DFT results

## VW4O12 (Fmm2)
r2SCAN+U results
formation energy from the elements: -2.1 eV atom⁻¹

## Ag9Ca2In (R-3m)
r2SCAN results
formation energy from the elements: -0.1 eV atom⁻¹

## HoRb2S4Y (P2/m)
r2SCAN+rVV10 results
formation energy from the elements: -2.2 eV atom⁻¹

## AlS3Ti (P63/mmc)
r2SCAN+rVV10 results
formation energy from the elements: -1.4 eV atom⁻¹

## InGa5N4 (P3m1)
r2SCAN results
formation energy from the elements: -0.5 eV atom⁻¹

## MgSiZn (P42/mmc), m/n superlattice, m = 1, n = 1
PBEsol results
formation energy from the elements: 0.0 eV atom⁻¹

## Ta2NiS5 (Cmcm)
revPBE results
remark: it relaxed far from the starting structure
formation energy from the elements: -0.9 eV atom⁻¹

## Rh2Zn2Si (P4/mbm)
r2SCAN results
formation energy from the elements: -0.5 eV atom⁻¹

## Nb6Bi (P4/nmm)
r2SCAN results
formation energy from the elements: 0.0 eV atom⁻¹

## GaMg (C2/m)
PET-OMat-S (machine-learned potential) results
remark: doubtful: it relaxed to a cell whose proportions differ from the given one's by over 8%
formation energy from the elements: -0.1 eV atom⁻¹
experiment: GaMg (I41/a): formation enthalpy = -26 kJ/mol, or -0.13474 eV/atom (referred to solid Mg and solid Ga)

## clinopyroxene Ge2MnNaO6
r2SCAN results
formation energy from the elements: -1.9 eV atom⁻¹

## LaNiSn (C2/m)
r2SCAN results
formation energy from the elements: -0.6 eV atom⁻¹

## W0.75Cr0.25 (Im-3m), random alloy
r2SCAN results
formation energy from the elements: 0.1 eV atom⁻¹

## Ti3Zn2Si (P4/mmm)
r2SCAN results
formation energy from the elements: -0.3 eV atom⁻¹

## InMoO (P-3)
r2SCAN results
formation energy from the elements: -1.0 eV atom⁻¹

## MgMn2O8P2 (C2)
r2SCAN+U results
formation energy from the elements: -2.5 eV atom⁻¹

## Hg5PbSe6 (C2/m)
PBEsol results
formation energy from the elements: -0.2 eV atom⁻¹

## CoO8P2Sr (P-1)
r2SCAN+U results
formation energy from the elements: -2.3 eV atom⁻¹

## SSe2Sn2 (Immm)
r2SCAN+rVV10 results
formation energy from the elements: -0.4 eV atom⁻¹

## C17H19NO2S (Cc)
r2SCAN+rVV10 results
formation energy from the elements: -0.2 eV atom⁻¹

## Ta2V2WCr (P4mm)
LDA results
formation energy from the elements: 0.0 eV atom⁻¹

## CaNi2Si2 (I4/mmm)
r2SCAN results
formation energy from the elements: -0.7 eV atom⁻¹

## Zn4InHg3Al4 (I4mm)
r2SCAN+D3(BJ) results
formation energy from the elements: 0.1 eV atom⁻¹

## CeN6Np2Zr3 (C2/m)
r2SCAN results
formation energy from the elements: -1.8 eV atom⁻¹

## Au5Ca6Pd (Cmmm)
r2SCAN results
formation energy from the elements: -0.8 eV atom⁻¹

## SeSnTeTl2 (P21/m)
optB88-vdW results
remark: doubtful: it includes the strain energy of another functional's geometry
formation energy from the elements: -0.3 eV atom⁻¹

## Cu4Mg3P4 (Immm)
r2SCAN results
formation energy from the elements: -0.4 eV atom⁻¹

## ordered SnHgTe0.75Se1.25 (Cmm2)
r2SCAN+rVV10 results
formation energy from the elements: -0.2 eV atom⁻¹

## Mn2Co4GaGe (R-3m)
r2SCAN results
formation energy from the elements: -0.3 eV atom⁻¹

## La2Al3Ge (P-6m2)
revTPSS results
remark: doubtful: it includes the strain energy of another functional's geometry
formation energy from the elements: -0.6 eV atom⁻¹

## Hg4Se2SnTe3 (Imm2)
r2SCAN results
formation energy from the elements: -0.1 eV atom⁻¹

## MnP-type rhodium monoarsenide
PBEsol results
formation energy from the elements: -0.5 eV atom⁻¹